Simulation summary

| crystal | symmetry | case | functional | remark | energy relative to the Cm order with 64% unlike pairs [meV/atom] |
|---|---|---|---|---|---|
| PbCd3Se2S2 | P1 | P1 order with 68% unlike pairs | HSE06 hybrid DFT | doubtful: it includes the strain energy of another functional's geometry | 7.187 |